We ran evGW0@r2SCAN on NaRbS in P42/mmc and found that its calculated band gap is 3.40 eV. When C20H28Cl2O4 in P21/c is calculated with r2SCAN+D3(BJ), the calculated band gap is 4.24 eV. When ordered Cd0.5Zn0.5In2O4 in F-43m is calculated with HSE06, the calculated band gap is 2.70 eV. We ran LDA on SnHfS3Se in Cm (uniaxially strained by -2.4% along [010]) and found that its calculated band gap is 0.00 eV. When AlRb2H5 in P4/mmm (at the lattice parameters of Cs2AlH5) is calculated with LDA, the calculated band gap is 1.81 eV. When cristobalite-type boron orthophosphate is calculated with r2SCAN0, the calculated band gap is 10.82 eV. We ran HSE06 on Al2CTe in Pna21 and found that its calculated band gap is 2.24 eV. When a Mo2CSi(11-20) slab in P-6m2 (thickness t = 8.9 Å) is calculated with HISS, the calculated band gap is 0.00 eV. When K3Ta2AsS11 in Cc is calculated with HSE06, the calculated band gap is 2.78 eV. In the lab, it shows an optical gap of 2.21 eV (powder, electronic absorption spectroscopy). We ran HSE06 on C12H8CdN2O4S in P-421m and found that its calculated band gap is 3.28 eV. We ran r2SCAN+rVV10 on EuSnBr4 in R-3m and found that its calculated band gap is 0.00 eV. We ran r2SCAN+rVV10 on Hg3Zn2Se4S in Imm2 and found that its calculated band gap is 0.20 eV.